Computed values

tetragonal BeGeAs2 (space group I-42d) | r²SCAN | cell volume 316.3 Å³ | number of atoms in the cell 16
orthorhombic Ga2BP3 (space group Cmc2_1) | PBEsol+D3 | cell volume V 404.0 Å³ | number of atoms in the cell 24
EuCl9 (space group P1) | r²SCAN+rVV10 | conventional cell volume 553.4 Å³ | number of atoms in the cell 20
zinc-blende AlP (space group F-43m) | r²SCAN+D3(BJ)-ATM | cell volume 162.8 Å³ | number of atoms in the cell 8
Hf2TaN4 (space group C2/m) | r²SCAN | cell volume (14 atoms) 173.5 Å³
tetragonal FeMoO4 (space group P-42_1m) | r²SCAN+U | cell volume 130.6 Å³ | number of formula units Z 2
rhombohedral Y2BiSb (space group R-3m) | r²SCAN | cell volume (hexagonal axes, 12 atoms) 368.9 Å³
cubic Nb3W (space group Fm-3m) | PBEsol | cell volume 270.9 Å³ | number of atoms in the cell 16